First-principles data

compound, symmetry, functional, shear modulus of elasticity [GPa], Young modulus [GPa]
Ni₂DySi, Pnma, r2SCAN, 60, 157
Li₂C₂, Immm, r2SCAN, 30, 74